r2SCAN meta-GGA predicts that β-B2O3 (Cmc21) has a wavenumber ν̃ of the most intense IR line of 835 cm^-1, a band strength A of the most intense IR absorption of 1424 km/mol, a total infrared intensity of 5661 km/mol and a maximum polar-mode LO frequency ωLO of 1537 cm^-1.

r2SCAN+U shifted to the HSE06 gap predicts that VMgBaF₆ (P-31c, trigonal) has an E_onset (direct absorption, α = 1/μm) of 5.01 eV, a calculated absorption onset relative to the band gap of 1.63 eV, an E_onset (direct absorption, α = 10/μm) of 9.23 eV, a direct absorption coefficient at 589 nm of 0.00 per μm and a maximum theoretical PV efficiency for a 0.5-micrometer-thick absorber (direct absorption only) of 0.0 %.